Computed values

Calculations on AlGa2LuO6 [R3, No. 146] with GGA-PBE yield a unit-cell volume (hexagonal axes) of 310.7 Å³, a number of atoms in the cell of 30 and a volume per atom of 10.36 Å³.
With r²SCAN, we obtain for V [Pm-3n, No. 223] a conventional cell volume of 108.2 Å³ and a number of atoms in the cell of 8.
With r²SCAN, we obtain for RhMgCuF6 [P42nm, No. 102] a conventional cell volume (Z = 2) of 212.9 Å³.
With vdW-DF, we obtain for Zr4N2SbS [P-6m2, No. 187] a volume of the unit cell (Z = 1) of 135.9 Å³.
With r²SCAN, we obtain for Nd6La13O28 [P-3m1, No. 164] a volume of the conventional unit cell (47 atoms) of 760.5 Å³ and a volume per atom of 16.18 Å³.
With r²SCAN, we obtain for Zn5Lu2K3Ge5 [P-6m2, No. 187] a cell volume V of 359.8 Å³ and a number of atoms in the cell of 15.
Calculations on MoMn3V4 [Im-3m, No. 229] with PET-OMat-S (machine-learned potential) yield a cell volume V of 201.2 Å³, a number of formula units Z of 2 and a volume per atom of 12.57 Å³.
Calculations on Zr6AlAs2 [P-62m] with r²SCAN yield a unit cell volume (9 atoms) of 183.4 Å³ and a volume per atom of 20.38 Å³.
With PET-OMAD-S (machine-learned potential), we obtain for Cd3SeTe2 [P3m1, No. 156] a cell volume V of 192.8 Å³ and a number of atoms in the cell of 6.
With r²SCAN, we obtain for Mn2CuGeO6 [R3, No. 146] a volume of the conventional unit cell (hexagonal axes, Z = 3) of 296.9 Å³.
With r2SCANh, we obtain for Cu16Ga15BTe16S16 [P1] a cell volume V (Z = 1) of 1424 Å³.
With MS0, we obtain for GaFeY [P4/nmm, No. 129] a conventional cell volume of 113.4 Å³ and a number of formula units Z of 2.
With r2SCAN+rVV10, we obtain for IrLa4PS2 [P2/m, No. 10] a cell volume (Z = 1) of 211.8 Å³ and a volume per atom of 26.48 Å³.
With r²SCAN, we obtain for Sn3Pt2Sr3 [P-62m, No. 189] a volume of the unit cell (Z = 1) of 239.4 Å³.
With r²SCAN, we obtain for Ir3Sb2Te9 [Cmcm, No. 63] a conventional cell volume of 1611 Å³, a number of formula units Z of 4 and a volume per atom of 28.77 Å³.
Calculations on AuTh [Cmcm, No. 63] with r²SCAN yield a unit cell volume (Z = 4) of 208.5 Å³.
Calculations on Ga3BP4 [Pmm2, No. 25] with DFT-LDA yield a volume of the conventional unit cell of 138.7 Å³ and a number of formula units Z of 1.
Calculations on Mg2PbO4 [Fd-3m, No. 227] with r²SCAN yield a cell volume (56 atoms) of 664.7 Å³.
With DFT-LDA, we obtain for Pb2Ni3O2 [R-3m, No. 166] a unit cell volume (hexagonal axes) of 310.5 Å³, a number of formula units Z of 3 and a volume per atom of 14.78 Å³.
With DFT-LDA, we obtain for CuCo5Ag2 [Cmmm, No. 65] a volume of the conventional unit cell (16 atoms) of 187.0 Å³.
Calculations on Ag2GaAlSe4 [I-42m] with PET-OMAD-S+D3(BJ) (machine-learned potential) yield a unit cell volume of 374.2 Å³, a number of formula units Z of 2 and a volume per atom of 23.39 Å³.
With r²SCAN, we obtain for KAg3O2 [R-3m] a unit cell volume (hexagonal axes, 18 atoms) of 370.8 Å³.
With r²SCAN, we obtain for Mn5Y12C15 [P-62m, No. 189] a unit cell volume of 483.5 Å³ and a number of atoms in the cell of 32.
Calculations on ZnPtTaLi [F-43m, No. 216] with SCAN yield a unit cell volume (16 atoms) of 224.3 Å³.
With r2SCAN+D3(BJ)-ATM, we obtain for Ga6ScYN8 [C2/m, No. 12] a unit cell volume (Z = 2) of 333.7 Å³.
Calculations on V2MnRaK2O8 [P-3m1, No. 164] with r2SCAN+U yield a conventional cell volume (14 atoms) of 212.4 Å³ and a volume per atom of 15.17 Å³.
With r2SCAN+rVV10, we obtain for γ-CuI [F-43m] a conventional cell volume (8 atoms) of 213.9 Å³.
Calculations on Al3Rh [P4/nmm, No. 129] with PET-OMat-S (machine-learned potential) yield a unit-cell volume (Z = 2) of 121.9 Å³.
With r²SCAN, we obtain for AuRbI3 [C2/m, No. 12] a cell volume V (20 atoms) of 845.8 Å³.
With r²SCAN, we obtain for SbTeI [Pnma, No. 62] a conventional cell volume of 452.0 Å³ and a number of atoms in the cell of 12.
Calculations on Fe2P2O7Cl2 [C2, No. 5] with r²SCAN yield a unit-cell volume of 459.2 Å³ and a number of atoms in the cell of 26.
With rev-vdW-DF2, we obtain for InGeTe3 [P-31m] a cell volume V (10 atoms) of 319.5 Å³.